Computed values

compound & space group & theory & result \\
\hline
C6HCl6N & Pbcm & r2SCAN+rVV10 & electrons per atom (filled shells, C 2p) 2.4; band centre from the valence band top (filled shells, C 2p) -5.68 eV; electrons per atom (filled shells, H 1s) 0.7; band centre from the valence band top (filled shells, H 1s) -6.40 eV; electrons per atom (filled shells, N 2p) 3.6; band centre from the valence band top (filled shells, N 2p) -3.94 eV \\
monoclinic Ca3PtSn3 & C2/m & DFT (r2SCAN) & electrons per atom (filled shells, Pt 5d) 9.2; band centre from the Fermi level (filled shells, Pt 5d) -3.25 eV; electrons per atom (filled shells, Sn 5s) 1.6; band centre from the Fermi level (filled shells, Sn 5s) -7.43 eV; electrons per atom (filled shells, Sn 5p) 3.5; band centre from the Fermi level (filled shells, Sn 5p) -2.29 eV \\
Cr2Fe3Al3 & Immm & DFT (r2SCAN) & electrons per atom (filled shells, Cr 3d) 5.1; band centre from the Fermi level (filled shells, Cr 3d) -2.64 eV; electrons per atom (filled shells, Fe 3d) 7.0; band centre from the Fermi level (filled shells, Fe 3d) -2.12 eV; electrons per atom (filled shells, Al 3p) 2.4; band centre from the Fermi level (filled shells, Al 3p) -3.97 eV \\
orthorhombic CuAuSb2 & Amm2 & DFT (r2SCAN) & electrons per atom (filled shells, Cu 3d) 9.7; band centre from the Fermi level (filled shells, Cu 3d) -3.02 eV; electrons per atom (filled shells, Au 5d) 9.6; band centre from the Fermi level (filled shells, Au 5d) -5.22 eV; electrons per atom (filled shells, Sb 5s) 1.8; band centre from the Fermi level (filled shells, Sb 5s) -9.25 eV \\
monoclinic CaLa2ScTe4 & P2/m & r2SCAN+rVV10 & electrons per atom (filled shells, La 5d) 2.3; electrons per atom (filled shells, La 4f) 0.2; band centre from the Fermi level (filled shells, La 4f) -2.17 eV; electrons per atom (filled shells, Sc 3d) 1.9; band centre from the Fermi level (filled shells, Sc 3d) -2.60 eV; electrons per atom (filled shells, Te 5s) 1.7 \\
RaGdCuSe3 & Cmcm & r2SCAN+rVV10 & electrons per atom (filled shells, Gd 5d) 1.9; electrons per atom (filled shells, Gd 4f) 7.1; band centre from the valence band top (filled shells, Gd 4f) -4.89 eV; electrons per atom (filled shells, Cu 3d) 9.8; band centre from the valence band top (filled shells, Cu 3d) -1.73 eV; electrons per atom (filled shells, Se 4p) 5.0 \\
tetragonal Cs4RbBr5 & I4/mmm & r2SCAN+rVV10 & electrons per atom (filled shells, Cs 5p) 6.0; band centre from the valence band top (filled shells, Cs 5p) -6.22 eV; electrons per atom (filled shells, Rb 4p) 6.0; band centre from the valence band top (filled shells, Rb 4p) -8.89 eV; electrons per atom (filled shells, Br 4p) 5.8; band centre from the valence band top (filled shells, Br 4p) -0.30 eV \\
cubic K2TbIO6 & Fm-3m & DFT (r2SCAN) & electrons per atom (filled shells, O 2p) 5.0; band centre from the valence band top (filled shells, O 2p) -2.09 eV \\